Computed values

formula, functional, remark, S_vib at T = 300 K [k_B per atom], zero-point energy [meV per atom]
melt-quenched amorphous 66.7ZnO·27.5SnO2·5.8In2O3, r²SCAN+rVV10, a learned potential made the glass, 2.69, 61.0
melt-quenched amorphous 65SiO2·35ZnO, r²SCAN+rVV10, a learned potential made the glass, 2.06, 92.1
melt-quenched amorphous Ge27Si42Te5Se26, r²SCAN+rVV10, a learned potential made the glass, 3.72, 41.4
amorphous Al72Si28 oxide, r²SCAN+rVV10, a learned potential made the glass, 1.60, 95.3
melt-quenched amorphous Ge20As50Se30, r²SCAN+rVV10, a learned potential made the glass, 4.61, 28.5
melt-quenched amorphous Ga8Si29Te63, r²SCAN+rVV10, a learned potential made the glass, 4.92, 30.4
amorphous Al39Si31Hf21Zr9 oxynitride with 50% N, r²SCAN+rVV10, a learned potential made the glass, 1.74, 89.9
melt-quenched amorphous In18Ge31Te10S41, r²SCAN+rVV10, a learned potential made the glass, 4.47, 30.8